Simulation summary

rhombohedral Bi$_{2}$InSe$_{4}$ (space group R$\bar{3}$m) by r2SCAN+rVV10 => absorptive part of the interband relative permittivity at 0.5 eV 1.3, absorptive part of the interband relative permittivity at 0.75 eV 12, absorptive part of the interband relative permittivity at 1 eV 10, absorptive part of the interband relative permittivity at 1.25 eV 12, absorptive part of the interband relative permittivity at 1.5 eV 18, absorptive part of the interband relative permittivity at 2 eV 14
orthorhombic Cu$_{3}$Ni$_{2}$Zn$_{3}$ (space group Pmmm) by r2SCAN => absorptive part of the interband relative permittivity at 0.5 eV 81, absorptive part of the interband relative permittivity at 0.75 eV 38, absorptive part of the interband relative permittivity at 1 eV 22, absorptive part of the interband relative permittivity at 1.25 eV 16, absorptive part of the interband relative permittivity at 1.5 eV 14, absorptive part of the interband relative permittivity at 2 eV 20
orthorhombic Cu$_{3}$Ge (space group Imm2) by r2SCAN => absorptive part of the interband relative permittivity at 3 eV 9.3, absorptive part of the interband relative permittivity at 5 eV 8.7
tetragonal NiPt$_{2}$Zr (space group P4/mmm) by r2SCAN => absorptive part of the interband relative permittivity at 3 eV 28, absorptive part of the interband relative permittivity at 5 eV 8.9
orthorhombic Ba$_{3}$Sb$_{4}$Tl$_{4}$ (space group Immm) by r2SCAN+rVV10 => absorptive part of the interband relative permittivity at 0.5 eV 22, absorptive part of the interband relative permittivity at 0.75 eV 20, absorptive part of the interband relative permittivity at 1 eV 17, absorptive part of the interband relative permittivity at 1.25 eV 16, absorptive part of the interband relative permittivity at 1.5 eV 16, absorptive part of the interband relative permittivity at 2 eV 22
orthorhombic AuGa$_{5}$Rh$_{6}$ (space group Cmmm) by r2SCAN => absorptive part of the interband relative permittivity at 0.5 eV 30, absorptive part of the interband relative permittivity at 0.75 eV 26, absorptive part of the interband relative permittivity at 1 eV 23, absorptive part of the interband relative permittivity at 1.25 eV 23, absorptive part of the interband relative permittivity at 1.5 eV 23, absorptive part of the interband relative permittivity at 2 eV 19
orthorhombic Au$_{9}$Ga$_{2}$La$_{3}$ (space group Immm) by r2SCAN => absorptive part of the interband relative permittivity at 0.5 eV 85, absorptive part of the interband relative permittivity at 0.75 eV 68, absorptive part of the interband relative permittivity at 1 eV 49, absorptive part of the interband relative permittivity at 1.25 eV 33, absorptive part of the interband relative permittivity at 1.5 eV 26, absorptive part of the interband relative permittivity at 2 eV 14
monoclinic LaNiZn (space group C2/m) by r2SCAN => absorptive part of the interband relative permittivity at 3 eV 14, absorptive part of the interband relative permittivity at 5 eV 5.5
monoclinic PdPt$_{2}$Rh$_{8}$ (space group C2/m) by r2SCAN => absorptive part of the interband relative permittivity at 3 eV 15, absorptive part of the interband relative permittivity at 5 eV 4.1
tetragonal AlBLa$_{2}$Pt$_{6}$ (space group I4mm) by r2SCAN => absorptive part of the interband relative permittivity at 3 eV 15, absorptive part of the interband relative permittivity at 5 eV 6.8
orthorhombic GaZn$_{5}$ (space group Cmmm) by r2SCAN => absorptive part of the interband relative permittivity at 3 eV 9.4, absorptive part of the interband relative permittivity at 5 eV 1.5
tetragonal Nb$_{6}$PdRh (space group I4/mmm) by r2SCAN => absorptive part of the interband relative permittivity at 3 eV 18, absorptive part of the interband relative permittivity at 5 eV 14